At the r2SCAN level, Pt<sub>2</sub>PdGa (P4/mmm) shows a volume of 14.8 Å³ per atom.

According to r2SCAN, Mg<sub>4</sub>Au<sub>3</sub>As (R-3m) has an elastic constant (C11) of 126 GPa, an elastic constant (C12) of 70.0 GPa, an elastic constant (C13) of 53.3 GPa, an elastic constant (C33) of 61.4 GPa, an elastic constant (C44) of 19.9 GPa and an elastic constant (C14) of -7.1 GPa.

According to r2SCAN, Ba<sub>3</sub>Ga<sub>2</sub> (Cmmm) has a nearest neighbours (Ga–Ga) of 2.61 Å and a nearest neighbours (Ba–Ga) of 3.50 Å.

According to r²SCAN+SOC, Mg<sub>2</sub>RhAl<sub>3</sub> (R-3m) has a volume of 16.6 Å³ per atom.

According to r2SCAN, La<sub>4</sub>Cu<sub>3</sub>Zn (Pmm2) has a unscreened plasma energy of free electrons of 3.23 eV, a least unscreened plasma energy over polarisations of 2.90 eV, a lowest plasmon of 6.64 eV, a plasmonic quality −ε1/ε2 at 633 nm of 0.51, a sunlight absorbed by an opaque piece of 37 % and a daylight through a 10 nm film of 28 %.

According to r2SCAN, HfZrTiPd<sub>4</sub>As<sub>4</sub> (Pm) has a states at Fermi level with spin-orbit coupling of 0.10 per eV per atom.

According to r2SCAN, GeTaO<sub>4</sub> (Fmm2) has a magnetic moment of 0.00 μB per atom.

At the r2SCAN level, TiRuIrPt (Pmmm) shows a volume of 14.4 Å³ per atom.

According to r²SCAN+U, Ni2Sc2O7 (Fd-3m) has a rms displacement along one axis at 298 K (Ni) of 0.046 Å, a rms displacement along one axis at 298 K (Sc) of 0.073 Å and a rms displacement along one axis at 298 K (O) of 0.064 Å.

According to r2SCAN, Nd(ClO<sub>4</sub>)<sub>3</sub> (neodymium triperchlorate) (P6<sub>3</sub>/m) (remark: 4f levels left out) has an energy above hull of 106 meV/atom and a density of 3.33 g/cm³.

At the r²SCAN+rVV10 level, rock-salt barium monoselenide (Fm-3m) (300 K) shows a frequency below which heat is carried in 100 nm grains (50%) of 67 cm-1 and a frequency below which heat is carried in 100 nm grains (90%) of 100 cm-1.

At the PBEsol level, PbSbO<sub>2</sub>I (P2<sub>1</sub>/m) shows a formation energy of -1.19 eV per atom.

At the r2SCAN level, Ti3ZnCN (P-3m1) shows a states at the Fermi level of 0.42 per eV per atom.

At the r²SCAN+rVV10 level, CdAt<sub>2</sub> (P6<sub>3</sub>mc) shows a density of 7.583 g/cm³, a mean distance to the nearest neighbour of 3.091 Å, a lattice constant a of 4.361 Å, a lattice constant c of 14.16 Å and a mean distance from the Cd site to its 6 nearest neighbours of 3.091 Å.

At the PBEsol level, MnHfF6 (Fm-3m) (spins tetrahedral) shows a mean distance to the nearest neighbour of 2.003 Å.

At the r2SCAN level, ZrNi<sub>12</sub>Al<sub>3</sub> (P4/mmm) shows a states at the Fermi level per eV per atom of its element (Zr 4d) of 0.19, a states at the Fermi level per eV per atom of its element (Ni 3d) of 0.65 and a states at the Fermi level per eV per atom of its element (Al 3p) of 0.13.

At the r2SCAN level, RuTcO<sub>4</sub> (P2<sub>1</sub>) shows a bulk modulus of 215 GPa.

At the HSE06 level, C<sub>14</sub>H<sub>22</sub>N<sub>2</sub>Sn (Cmcm) shows a calculated least direct gap of 3.05 eV, a calculated band gap with spin-orbit coupling of 2.52 eV and a calculated least direct gap with spin-orbit coupling of 3.03 eV.

According to LDA, inverse spinel triiron tetraoxide has a magnetic moment of 0.86 μB per atom. As measured, it has a saturation moment per atom of 0.583 μB (magnetite, saturation moment per formula unit).

At the r2SCAN level, NpOs<sub>2</sub>Si<sub>2</sub> (I4/mmm) shows a volume of 16.9 Å³ per atom.

At the r2SCAN level, YSc4Al5 (P4/mmm) shows a states at the Fermi level per eV per atom of its element (Y 4d) of 0.45, a states at the Fermi level per eV per atom of its element (Sc 3d) of 0.55 and a states at the Fermi level per eV per atom of its element (Al 3p) of 0.12.

According to HSE06, KVO<sub>2</sub>(SeO<sub>4</sub>)·3H<sub>2</sub>O (P2<sub>1</sub>) has a calculated least direct gap of 4.60 eV and a calculated band gap with spin-orbit coupling of 4.59 eV.

According to r2SCAN, ScPd<sub>5</sub>Zn<sub>4</sub> (P4/mmm) has a calculated band gap of 0.00 eV.

At the HSE06 level, K<sub>2</sub>BaSiTe<sub>4</sub> (I-42m) shows a calculated least direct gap of 1.81 eV, a calculated band gap with spin-orbit coupling of 1.75 eV and a calculated least direct gap with spin-orbit coupling of 1.75 eV.